Calculated properties

With r2SCAN, we obtain for orthorhombic Mg₂OSe (space group No. 59) (at 600 K) an a-axis lattice thermal conductivity of a single 100 nm grain of 2.9 W m⁻¹ K⁻¹, a lattice thermal conductivity along the b axis within a single 100 nm grain of 4.8 W m⁻¹ K⁻¹ and a single-grain lattice thermal conductivity κ_l (c axis, 100 nm grain) of 2.0 W m⁻¹ K⁻¹.
With r2SCAN+U, we obtain for monoclinic SrMnSi₂O₆ (space group No. 15) (at 300 K) an a-axis lattice thermal conductivity of a single 100 nm grain of 2.9 W m⁻¹ K⁻¹, a lattice thermal conductivity along the b axis within a single 100 nm grain of 2.5 W m⁻¹ K⁻¹ and a single-grain lattice thermal conductivity κ_l (c axis, 100 nm grain) of 4.8 W m⁻¹ K⁻¹.
With r2SCAN, we obtain for ZnBeSe2 (space group Cm) (at 300 K) an a-axis lattice thermal conductivity of a single 100 nm grain of 5.8 W m⁻¹ K⁻¹, a lattice thermal conductivity along the b axis within a single 100 nm grain of 9.4 W m⁻¹ K⁻¹ and a single-grain lattice thermal conductivity κ_l (c axis, 100 nm grain) of 6.6 W m⁻¹ K⁻¹.
With r2SCAN+rVV10, we obtain for monoclinic BaSrCa₂Te₄ (space group No. 10) (at 300 K) an a-axis lattice thermal conductivity of a single 100 nm grain of 3.0 W m⁻¹ K⁻¹, a lattice thermal conductivity along the b axis within a single 100 nm grain of 3.1 W m⁻¹ K⁻¹ and a single-grain lattice thermal conductivity κ_l (c axis, 100 nm grain) of 3.0 W m⁻¹ K⁻¹.